Simulation summary

- CsNi2P2 (I4/mmm): isotropic Eliashberg theory in r2SCAN T_c obtained from the isotropic Eliashberg equations with the r²SCAN functional 1.2 K